Formula & Symmetry & Case & Theory & Remark & Result \\
\hline
CdMg2S2Se & #44 & - & DFT (PBEsol) & doubtful & mh* (harmonic average over directions) 0.826 m0 \\
α-KHF2 & - & interstitial lithium atom (Li_i), at the chemical potential limit most favorable to the defect & r²SCAN with HSE06 band edges & - & defect formation energy E^f for a mid-gap Fermi level 1.23 eV \\
Pt5Cu2Au & Pbam & - & DFT (r2SCAN) & - & density of states at the Fermi level 0.91 per eV per atom \\
TaVSi4 & #3 & - & r²SCAN, from the Fermi surface & - & average plasma frequency ωp 2.85 eV \\
SrCaZnSbAs & #36 & - & r²SCAN+rVV10 and r²SCAN & - & ⟨ħω_LO⟩ 23 meV \\
RaAg2GeSe4 & #23 & - & r²SCAN+rVV10 & - & electron density-of-states effective mass 0.49 m0; effective density of states in the conduction band at 300 K 8.5e+18 cm⁻³; gap to the next-higher conduction band 1.75 eV; effective mass of a hole (m*h) 0.40 m0; valence-band density-of-states effective mass 0.40 m0; valence-band effective DOS at 300 K 6.3e+18 cm⁻³ \\
Cs2Hg2GeBr4 & #139 & - & r²SCAN+rVV10 shifted to the HSE06 gap & - & calculated blueshift of the absorption onset from the bandgap 0.37 eV; E_onset (direct absorption, α = 10/μm) 0.61 eV; ideal solar cell efficiency for a 0.5 μm thick absorber with direct absorption only 2.3 % \\
Na2CdGe2S6 & #9 & - & DFT (r2SCAN) & - & dNN(Ge–S) 2.16 Å; dNN(Cd–S) 2.53 Å; dNN(Na–S) 2.81 Å \\
Sr6AlMo3O14 & #5 & - & r²SCAN+U and HSE06 & - & highest infrared-active longitudinal optical mode frequency 780 1/cm \\
La2GaSn & #11 & - & DFT (r2SCAN) & - & resistivity × MFP, worst axis 73.2 ×10⁻¹⁶ Ω m²; current spin polarization 71 % \\
NaLiNpBr6 & #163 & - & r²SCAN+U & - & calculated lowest direct bandgap 1.95 eV; calculated band-gap energy (incl. SOC) 1.85 eV \\
ZrAsSe & #71 & - & DFT (r2SCAN) & - & average net Bader charge per Zr atom 1.83 e; average net Bader charge per As atom -0.83 e; average net Bader charge per Se atom -1.01 e \\